First-principles data

When Cs₇Cd₃Br₁₃ (I4/mcm) is calculated with r2SCAN+rVV10, the √⟨u²⟩ per Cartesian component for Cs at 298 K is 0.197 Å, the √⟨u²⟩ per Cartesian component for Cd at 298 K is 0.165 Å and the √⟨u²⟩ per Cartesian component for Br at 298 K is 0.199 Å.
When InZr₂(PO₄)₃ (R3̄c) is calculated with r²SCAN, the √⟨u²⟩ per Cartesian component for In at 298 K is 0.230 Å, the √⟨u²⟩ per Cartesian component for Zr at 298 K is 0.068 Å, the √⟨u²⟩ per Cartesian component for P at 298 K is 0.075 Å and the √⟨u²⟩ per Cartesian component for O at 298 K is 0.121 Å.
We ran r²SCAN on Zr₂Ni₂GaBi (I4̄2d) and found that its √⟨u²⟩ per Cartesian component for Zr at 298 K is 0.066 Å, its √⟨u²⟩ per Cartesian component for Ni at 298 K is 0.070 Å, its √⟨u²⟩ per Cartesian component for Ga at 298 K is 0.074 Å and its √⟨u²⟩ per Cartesian component for Bi at 298 K is 0.064 Å.
We ran r²SCAN on Zr₂N₂S (P3̄m1) and found that its √⟨u²⟩ per Cartesian component for Zr at 298 K is 0.058 Å, its √⟨u²⟩ per Cartesian component for N at 298 K is 0.067 Å and its √⟨u²⟩ per Cartesian component for S at 298 K is 0.075 Å.